First-principles data

| Formula | Symmetry | Method | Result |
|---|---|---|---|
| Ag₂CuSn | Pmn2₁ | SevenNet-0 (machine-learned potential) | unit-cell volume 142.2 Å³; number of formula units Z 2 |
| La2CuRhO6 | P21/m | r²SCAN+U | conventional cell volume 495.6 Å³; number of formula units Z 4 |
| Zr₃TaSi₂ | Fmm2 | r2SCAN | unit cell volume 440.5 Å³; number of atoms in the cell 24 |
| NaCl-type scandium monocarbide | - | r2SCAN | unit cell volume (Z = 4) 102.4 Å³ |